Simulation summary

When CsCl-type CuSc is calculated with DFT (PBEsol), the cell volume (Z = 1) is 33.13 Å³ and the volume per atom is 16.57 Å³.
When CsPtGe (P6_3/mmc, #194) is calculated with DFT (r2SCAN), the cell volume V is 183.8 Å³ and the number of atoms in the cell is 6.
We ran MS-PBEl on Mo6B2Ge (P312, #149) and found that its unit cell volume is 133.8 Å³ and its number of atoms in the cell is 9.
When Cs2Fe2TiO5 (P-42_1m, #113) is calculated with r2SCAN+U, the cell volume V (Z = 2) is 422.6 Å³.